Computed values

Crystal & Symmetry & Theory & Result \\
\hline
CrCo₂ & I4/mmm & PET-OMat-S (machine-learned potential) & volume of the unit cell 64.33 Å³; number of atoms in the cell 6 \\
Cd₂Ge₂AsP₃ & C2 & HSE06 hybrid DFT & volume of the unit cell 370.6 Å³; number of formula units Z 2; volume per atom 23.16 Å³ \\
Y₅Sc₃As₂P₆ & R-3m & r2SCAN meta-GGA & volume of the unit cell (hexagonal axes, Z = 3) 1049 Å³ \\
α-titanium & - & EAM (force field) & volume of the unit cell (2 atoms) 35.73 Å³ \\
Ge₂AsTe & R-3m & r2SCAN+rVV10 & volume of the unit cell (hexagonal axes) 609.8 Å³; number of atoms in the cell 24 \\
Cs₂AgPSe₄ & C2 & r2SCAN+rVV10 & volume of the unit cell 531.2 Å³; number of atoms in the cell 16; volume per atom 33.20 Å³ \\
Ca12Be17O29 & F-43m & r2SCAN meta-GGA & volume of the unit cell (232 atoms) 2726 Å³ \\
C₁₂H₁₀AgN₁₂ & P-1 & rVV10 & volume of the unit cell (Z = 1) 393.7 Å³ \\
H₃GaO₃ & P2₁/c & PBE+D3(BJ) & volume of the unit cell 220.4 Å³; number of atoms in the cell 28 \\
ZrTi₂MoN₄ & P4/mmm & DFT (PBEsol) & volume of the unit cell 81.27 Å³; number of formula units Z 1 \\
Pb₃SnTe₄ & Cmmm & GFN1-xTB (tight binding) & volume of the unit cell (Z = 2) 462.5 Å³; volume per atom 28.91 Å³ \\
monocalcium aluminate (CaAl₂O₄) & P2₁/m & r2SCAN meta-GGA & volume of the unit cell 150.8 Å³; number of formula units Z 2; volume per atom 10.77 Å³ \\
CdZr₄N₃ & P6₃/mmc & r2SCAN meta-GGA & volume of the unit cell 235.8 Å³; number of atoms in the cell 16; volume per atom 14.74 Å³ \\
W₄Ta & R-3m & DFT (PBEsol) & volume of the unit cell (hexagonal axes, 15 atoms) 240.4 Å³; volume per atom 16.02 Å³ \\
FeNi₃Si₄ & R3 & SevenNet-l3i5 (machine-learned potential) & volume of the unit cell (hexagonal axes) 270.6 Å³; number of atoms in the cell 24; volume per atom 11.28 Å³ \\
KBaTa2O6 & Fm-3m & r2SCAN meta-GGA & volume of the unit cell (Z = 4) 528.4 Å³; volume per atom 13.21 Å³ \\